DFT results

crystal & space group & system & theory & remark & surface formation energy [J m⁻²] \\
\hline
monoclinic MoCaSr2O6 & P21/c & (010) facet & r2SCAN & - & 1.07 \\
Ba4MnCu4Al & P2/m & (001) surface & r²SCAN+rVV10 & - & 0.32 \\
Ba2RhN2 & I4/mmm & (001) surface, ending in BaN over Rh & r2SCAN & - & 0.52 \\
hexagonal Au2Nb & P6/mmm & (11-21) facet & r2SCAN & - & 1.86 \\
Cd2Nb2O7 & I-42d & (114) surface & r2SCAN & perhaps lowered by a distortion & 1.21 \\
matlockite-type BaFI & P4/nmm & (100) surface, 9.2 Å film & BLYP & doubtful: it includes the strain energy of another functional's geometry & 0.18 \\
pyrochlore Bi2Sn2O7 & Fd-3m & (331) surface & r2SCAN & may be polar & 1.07 \\
rhombohedral germanium monoselenide & R3m & (02-21) facet & r2SCAN & - & 0.34 \\
monoclinic Sn2ZnSr & P21/m & (010) facet, 13.5 Å thick film & PBEsol & - & 0.62 \\
tetragonal Ni3Rh4Ge & I4/mmm & (100) facet, 9.5 Å thick film & PBEsol & - & 2.33 \\
orthorhombic GaScHo & Pnma & (112) facet & r2SCAN & - & 1.25 \\
monoclinic In3Au5Rb2 & C2/m & (112) facet & r2SCAN & - & 0.45 \\